First-principles data

BiRhTe [P21/c]; r²SCAN; electrons per atom (filled shells, Te 5s) 1.8; band centre from the Fermi level (filled shells, Te 5s) -11.99 eV; electrons per atom (filled shells, Te 5p) 4.1; band centre from the Fermi level (filled shells, Te 5p) -3.78 eV
Zr4Rh12P [Im-3m]; r²SCAN; states at the Fermi level 0.76 per eV per atom
OsCuBaO5 [No. 15]; HSE06; calculated least direct gap 0.99 eV
Sr8Sb5S [I-4]; r2SCAN+rVV10; states at Fermi level with spin-orbit coupling 0.43 per eV per atom
Ni2VS4 [Imma]; r²SCAN; resistivity times mean free path along worst axis 64.1 ×10⁻¹⁶ Ω m²; spin polarisation of current 8 %
V2MnC [P63/mmc]; r²SCAN; largest atomic moment 3.79 μB; magnetisation 0.00 T; size of the spin polarisation at Fermi level 0.00 %; lead of parallel spins over the best other order -44.4 meV per magnetic atom
Co3CeB2 (10-10) surface [No. 191], B termination above 2 Co and, on the other side, CeCo termination above B; r²SCAN; mean surface energy 2.52 J/m²; mean tensile surface stress averaged over directions 1.2 N/m
Sr2CaO3 [Fddd], holes; r2SCAN + spin-orbit coupling; Seebeck coefficient at 900 K (doping 1e+18 per cm³) 856 μV/K; Seebeck coefficient at 900 K (doping 1e+19 per cm³) 658 μV/K; Seebeck coefficient at 900 K (doping 1e+20 per cm³) 460 μV/K; Seebeck coefficient at 900 K (doping 1e+21 per cm³) 264 μV/K
quartz-type boron orthophosphate, hole-type charge carriers; r2SCAN + spin-orbit coupling; Seebeck coefficient at 900 K (doping 1e+18 per cm³) 876 μV/K; Seebeck coefficient at 900 K (doping 1e+19 per cm³) 677 μV/K; Seebeck coefficient at 900 K (doping 1e+20 per cm³) 479 μV/K; Seebeck coefficient at 900 K (doping 1e+21 per cm³) 281 μV/K
C14H14N2NiO5S2 [No. 2]; r2SCAN+rVV10; net magnetic moment 0.00 μB/atom
ordered BiTeSe0.5S0.5 [No. 2]; r²SCAN; lowest optical phonon at the zone centre (negative if imaginary) 34.86 cm⁻¹
IrPuKO6 [No. 74]; r2SCAN+U; mean Bader charge (K) 0.92 e; mean Bader charge (Pu) 2.68 e; mean Bader charge (Ir) 2.20 e; mean Bader charge (O) -0.97 e
LiNbO3-type ULiO3; r2SCAN+U; mean Bader basin volume (Li) 3.3 Å³; mean Bader basin volume (U) 15.4 Å³; mean Bader basin volume (O) 15.1 Å³
TaScSr2O6 [No. 14], at 600 K; r²SCAN; frequency below which heat is carried in 100 nm grains (50%) 73 cm-1; frequency below which heat is carried in 100 nm grains (90%) 331 cm-1
ZrPdSn [F-43m]; PET-OMAD-S (machine-learned potential); formation energy -0.83 eV/atom
KBO2 [R-3c]; r²SCAN; distance to the next valence band 0.06 eV